DFT results

crystal  symmetry  theory  result  experiment
La₂ThPaN₄  P2/m, #10  DFT-r2SCAN  energy above the ground-state hull 4 meV atom⁻¹; cohesive energy 6.64 eV atom⁻¹; DOS at the Fermi level 0.40 per eV per atom; Sommerfeld parameter γ from the bare DOS at EF 7.44 mJ/(mol K²); ρ_calc 9.58 g/cm³; SOC-corrected formation energy -1.738 eV atom⁻¹  -
SrPt₄Ge₁₂  Im3̄, #204  DFT-r2SCAN  energy above the ground-state hull 21 meV atom⁻¹; cohesive energy 4.53 eV atom⁻¹; DOS at the Fermi level 0.49 per eV per atom; Sommerfeld parameter γ from the bare DOS at EF 19.4 mJ/(mol K²); ρ_calc 8.83 g/cm³; SOC-corrected formation energy -0.347 eV atom⁻¹  Sommerfeld coefficient 41 mJ/(mol K²) (filled skutterudite, specific heat)
Mo3Mn  Pm-3n  DFT-r2SCAN  energy above the ground-state hull 64 meV atom⁻¹; cohesive energy 4.97 eV atom⁻¹; DOS at the Fermi level 0.91 per eV per atom; Sommerfeld parameter γ from the bare DOS at EF 8.60 mJ/(mol K²); ρ_calc 9.49 g/cm³  -
Sr₂NiAs₃  Fmmm, #69  DFT-r2SCAN  energy above the ground-state hull 108 meV atom⁻¹; cohesive energy 3.68 eV atom⁻¹; DOS at the Fermi level 0.46 per eV per atom; Sommerfeld parameter γ from the bare DOS at EF 6.48 mJ/(mol K²); ρ_calc 5.31 g/cm³  -
Au₅Zn₅Ga₂  P1̄, #2  DFT-r2SCAN  energy above the ground-state hull 71 meV atom⁻¹; cohesive energy 2.66 eV atom⁻¹; DOS at the Fermi level 0.28 per eV per atom; Sommerfeld parameter γ from the bare DOS at EF 7.8 mJ/(mol K²); ρ_calc 11.86 g/cm³; SOC-corrected formation energy -0.162 eV atom⁻¹  -
Ba₈Bi₅Te  I4̄, #82  r²SCAN+rVV10  energy above the ground-state hull 11 meV atom⁻¹; cohesive energy 3.69 eV atom⁻¹; DOS at the Fermi level 0.67 per eV per atom; Sommerfeld parameter γ from the bare DOS at EF 22.0 mJ/(mol K²); ρ_calc 6.39 g/cm³; SOC-corrected formation energy -1.337 eV atom⁻¹  -
SbTe₃  P4/mmm, #123  r²SCAN+rVV10  energy above the ground-state hull 124 meV atom⁻¹; cohesive energy 2.53 eV atom⁻¹; DOS at the Fermi level 0.57 per eV per atom; Sommerfeld parameter γ from the bare DOS at EF 5.36 mJ/(mol K²); ρ_calc 6.69 g/cm³; SOC-corrected formation energy 0.042 eV atom⁻¹  -
ZrMnFe  Imma, #74  DFT-r2SCAN  energy above the ground-state hull 53 meV atom⁻¹; cohesive energy 4.66 eV atom⁻¹; DOS at the Fermi level 0.76 per eV per atom; Sommerfeld parameter γ from the bare DOS at EF 5.37 mJ/(mol K²); ρ_calc 7.29 g/cm³  -
V₂CrMn  Fm3̄m, #225  DFT-r2SCAN  energy above the ground-state hull 0.0 meV atom⁻¹; cohesive energy 4.14 eV atom⁻¹; DOS at the Fermi level 0.52 per eV per atom; Sommerfeld parameter γ from the bare DOS at EF 4.88 mJ/(mol K²); ρ_calc 6.85 g/cm³  -
Sr₂Pd₄Si₃  Cmce, #64  DFT-r2SCAN  energy above the ground-state hull 135 meV atom⁻¹; cohesive energy 4.43 eV atom⁻¹; DOS at the Fermi level 0.46 per eV per atom; Sommerfeld parameter γ from the bare DOS at EF 9.72 mJ/(mol K²); ρ_calc 6.90 g/cm³  -
SrMg₅Ge₃  Cmcm, #63  DFT-r2SCAN  energy above the ground-state hull 65 meV atom⁻¹; cohesive energy 2.83 eV atom⁻¹; DOS at the Fermi level 0.03 per eV per atom; Sommerfeld parameter γ from the bare DOS at EF 0.63 mJ/(mol K²); ρ_calc 3.42 g/cm³  -
Y₂Ag₁₅Zn₂  R3̄m, #166  DFT-r2SCAN  energy above the ground-state hull 107 meV atom⁻¹; cohesive energy 2.89 eV atom⁻¹; DOS at the Fermi level 0.47 per eV per atom; Sommerfeld parameter γ from the bare DOS at EF 21.3 mJ/(mol K²); ρ_calc 8.84 g/cm³  -